Compound & Symmetry & Theory & Result \\
\hline
Au3BSe3 & R3c & r2SCAN+rVV10 & cell volume V (hexagonal axes, Z = 6) 987.4 Å³ \\
Co2 Ni2 Ru1 Si10 & R3m, #160 & MACE-MPA-0 (machine-learned potential) & cell volume V (hexagonal axes) 611.0 Å³; number of atoms in the cell 45 \\